DFT results

Crystal	Space group	Case	Method	Remark	Result
Fm-3m LaS(100) on Pm-3m ScAl3(100)	-	-	r²SCAN+rVV10	-	work of separation 1.90 J/m²; shortest distance across 2.69 Å; contact potential -1.64 eV
Ni2PtCo	P4/mmm, tetragonal	-	PBEsol	-	orbital moment of the most magnetic element 0.077 μB; Poisson's ratio (Hill average) 0.296; longitudinal speed of sound in a polycrystal 5.404 km/s; transverse speed of sound in a polycrystal 2.908 km/s; elastic Debye temperature 425.9 K
Rh3Ni3Co	P63/m, hexagonal	-	r2SCAN	-	plasma frequency 4.16 eV; rms Fermi velocity 3.00 ×10⁵ m/s; resistivity times mean free path 11.2 ×10⁻¹⁶ Ω m²; lowest plasma frequency 4.08 eV; highest plasma frequency 4.31 eV; resistivity times mean free path along best axis 10.6 ×10⁻¹⁶ Ω m²
Tl2In3I5	C2/m	-	r²SCAN+rVV10	-	electron effective mass 0.30 electron masses
amorphous In91Zn9 oxide	-	-	r²SCAN+rVV10	a learned potential made the glass	Cahill-Pohl minimum thermal conductivity at 300 K 0.89 W/(m K); Cahill-Pohl minimum thermal conductivity at high temperature 0.98 W/(m K); longitudinal speed of sound 4.98 km/s; transverse speed of sound 2.45 km/s
Fe5VP6O24	P1, triclinic	-	r²SCAN+U	-	electrons per atom (filled shells, Fe 3d) 5.7; band centre from the valence band top (filled shells, Fe 3d) -6.15 eV; electrons per atom (filled shells, V 3d) 2.9; band centre from the valence band top (filled shells, V 3d) -3.92 eV; electrons per atom (filled shells, P 3p) 1.0; band centre from the valence band top (filled shells, P 3p) -6.28 eV
IrSc3O6	R-3, rhombohedral	-	r2SCAN	-	highest polar longitudinal frequency 698 cm-1
Cu2MgSe2	P-3m1	-	r2SCAN	-	bulk modulus 75 GPa
langasite-type HfGa5La3O14	-	-	r2SCAN	-	rms displacement at 298 K (O, c) 0.090 Å; rms displacement at 298 K (O, perpendicular to c) 0.104 Å
alpha-AgSbS2	C2/c	holes	HSE06 with spin–orbit coupling	-	Seebeck coefficient at 300 K (doping 1e+18 per cm³) 661 μV/K; Seebeck coefficient at 300 K (doping 1e+19 per cm³) 464 μV/K; Seebeck coefficient at 300 K (doping 1e+20 per cm³) 272 μV/K; Seebeck coefficient at 300 K (doping 1e+21 per cm³) 105 μV/K
Au2Rb6IBr3	C2, monoclinic	-	PET-MAD-S 1.6+D3(BJ) (machine-learned potential)	-	volume 41.8 Å³ per atom
GaAgTe2	I-42d, tetragonal	point defect N_Te, in the growth that favours it most	r²SCAN+rVV10 with HSE06 band edges	-	formation energy with Fermi level in mid gap 2.32 eV